BaCaAg2Zn2 (P-3m1)
functional: r2SCAN
remark: metallic, and in good metals electrons carry most of the heat
electronic thermal conductivity at room temperature from the Wiedemann–Franz law (PBEsol): 23 W/m·K
bulk modulus divided by modulus of rigidity: 3.78
speed of sound (longitudinal): 3.11 km/s
transverse acoustic velocity: 1.38 km/s
average sound velocity: 1.55 km/s
T_Debye: 157 K
κph,min: 0.38 W/m·K

Mo2Ru3Si3Ge2 (P2/m), neutral Si vacancy defect (v_Si) (next to 2 Ge, 4 Mo, 4 Ru and 4 Si), 30-atom supercell, referenced to the pure elements
functional: HSE06
remark: doubtful: it includes the strain energy of another functional's geometry
formation enthalpy: 1.94 eV